Calculated properties

Sc₄In₃N₇ in I4/mmm, I4/mmm order with 38% unlike pairs by vdW-DF-C09 (remark: doubtful: it includes the strain energy of another functional's geometry) => relative energy E_rel (reference: I4mm ordering) -4.209 meV per atom